DFT results

Ag5Ge in C2/m by PBEsol → average distance from the Ag site to the atoms in its nearest-neighbour shell 2.947 Å